Computed values

1. cubic Nb₂MoNi (Fm3̄m, No. 225): PBEsol unit-cell volume 245.2 Å³, number of formula units Z 4
2. tetragonal CuTl₅ (P4/mmm, No. 123): PBEsol unit-cell volume (Z = 1) 150.3 Å³
3. L12 Pd₃Sn: LDA unit-cell volume (Z = 1) 61.10 Å³
4. orthorhombic boron nitride (Fmm2, No. 42): LDA unit-cell volume (8 atoms) 69.95 Å³
5. anti-CdI2-type dititanium oxide (P3̄m1, No. 164): PBE unit-cell volume (Z = 1) 36.97 Å³
6. cubic MoMnFeAl (F4̄3m, No. 216): MACE-MPA-0 (machine-learned potential) unit-cell volume 203.5 Å³, number of atoms in the cell 16
7. triclinic C₁₈H₂₀N₆O₆ (P1̄, No. 2): r2SCAN+rVV10 unit-cell volume (50 atoms) 449.0 Å³
8. hexagonal Ni₂InSn (P6₃/mmc, No. 194): HSEsol unit-cell volume (8 atoms) 122.8 Å³
9. half-Heusler NbIrGe (F-43m): MACE-MPA-0 (machine-learned potential) unit-cell volume (Z = 4) 223.7 Å³
10. monoclinic Ag₄Hg₄V₃O₁₂(AsO₄) (C2, No. 5): r2SCAN unit-cell volume (Z = 2) 809.8 Å³
11. orthorhombic Ca₂CuGe₂Si (Fmmm, No. 69): r2SCAN unit-cell volume (Z = 8) 1008 Å³
12. rhombohedral Y₃AlN₄ (R3m, No. 160): optPBE-vdW unit-cell volume (hexagonal axes) 397.8 Å³, number of atoms in the cell 24
13. K2NaCrF6 (Fm-3m): r2SCAN+U unit-cell volume (40 atoms) 559.2 Å³
14. eta2-AlCu: EAM (force field) unit-cell volume 268.8 Å³, number of atoms in the cell 20
15. trigonal SiSn (P3m1, No. 156): WC unit-cell volume 214.7 Å³, number of formula units Z 4
16. MgZrFe4 (F-43m): MS0 unit-cell volume 329.2 Å³, number of formula units Z 4, volume per atom 13.72 Å³
17. orthorhombic Ho₂Ni₂Cu (Immm, No. 71): r2SCAN unit-cell volume (10 atoms) 172.3 Å³
18. tetragonal ordered Sn₀.₇₅Ge₀.₂₅O₂ (I4̄2m, No. 121): PBEsol unit-cell volume (24 atoms) 266.7 Å³
19. Al8Se7S (Cm): MACE-MPA-0+D3(BJ) (machine-learned potential) unit-cell volume 774.7 Å³, number of atoms in the cell 32, volume per atom 24.21 Å³
20. monoclinic La₃PuO₆Cl₃ (P2₁, No. 4): r2SCAN+U unit-cell volume 444.1 Å³, number of atoms in the cell 26
21. tetragonal hafnium silicate (I4₁/amd, No. 141): PET-OMat-S (machine-learned potential) unit-cell volume 263.3 Å³, number of atoms in the cell 24
22. cubic nickel (Fm3̄m, No. 225): PW91 unit-cell volume 43.58 Å³, number of atoms in the cell 4, volume per atom 10.89 Å³
23. cubic rubidium perchlorate (F4̄3m, No. 216): PBE unit-cell volume (Z = 4) 481.7 Å³, volume per atom 20.07 Å³
24. MoNiSi (Pnma): r2SCAN unit-cell volume 150.6 Å³, number of formula units Z 4
25. HfZrIn (P4/nmm): PBEsol unit-cell volume 134.2 Å³, number of atoms in the cell 6
26. tetragonal Cu₅FBr₄ (I4/mmm, No. 139): PET-OMat-S (machine-learned potential) unit-cell volume (20 atoms) 384.3 Å³, volume per atom 19.21 Å³
27. tetragonal ZrAgGa₂ (P4/mmm, No. 123): BEEF-vdW unit-cell volume 72.67 Å³, number of atoms in the cell 4, volume per atom 18.17 Å³
28. trigonal ordered In₀.₅Al₀.₅MoO₄ (P3̄m1, No. 164): TPSS unit-cell volume 199.3 Å³, number of atoms in the cell 12
29. hexagonal Sr₃Y₂Si₃ (P6₃/mcm, No. 193): r2SCAN unit-cell volume (Z = 2) 471.4 Å³
30. RaMgPH (P3m1): SCAN+rVV10 unit-cell volume 89.60 Å³, number of atoms in the cell 4
31. monoclinic Sc₃Te₂Se₂ (C2/m, No. 12): r2SCAN+rVV10 unit-cell volume 350.4 Å³, number of atoms in the cell 14
32. tetragonal Cs₂HgSiSe₄ (I4̄, No. 82): PET-OMAD-S (machine-learned potential) unit-cell volume (Z = 2) 522.6 Å³